r2SCAN gives Hf2CrCo3 [#166] an absorption of a small sphere in water (400 to 700 nm) of 11 μm²/μm³ and an absorption of a small sphere in water (700 to 1350 nm) of 3.8 μm²/μm³.

r2SCAN gives BiCu2O2(AsO4) [#62] (evaluated at temperature T = 600 K) a lattice thermal conductivity (a) of 1.2 W/(m K), a lattice thermal conductivity (b) of 2.6 W/(m K) and a lattice thermal conductivity (c) of 1.1 W/(m K).

r2SCAN+rVV10 gives KHf2S4 [#10] an interband ε2 (0.5 eV) of 1.0, an interband ε2 (0.75 eV) of 0.19, an interband ε2 (1 eV) of 0.05, an interband ε2 (1.25 eV) of 0.01, an interband ε2 (1.5 eV) of 0.01 and an interband ε2 (2 eV) of 0.05.

r2SCAN gives Fe7As17 [#12] a bulk modulus of 108 GPa.

r2SCAN with HSE06 band edges predicts that a V_As center in AuGeAs [#5] (growth conditions giving the lowest defect formation energy) (remark: further charges may be stable) has a formation energy with Fermi level in mid gap of 1.74 eV.

HSE06 predicts that Sr2Mn(BO3)2 [#12] has a sizes of the largest moments within atomic spheres (Mn) of 4.26 μB.

r2SCAN+rVV10 gives SnGeSeTe [#160] a formation energy of -0.21 eV/atom.

r2SCAN+U+rVV10 gives MnGa2Br6 [#15] a mean field temperature of 53 K, a Curie Weiss temperature of -54 K, a magnon bandwidth of 5.4 meV, a fastest magnon speed of 2.7 km/s and a slowest magnon speed of 0.38 km/s.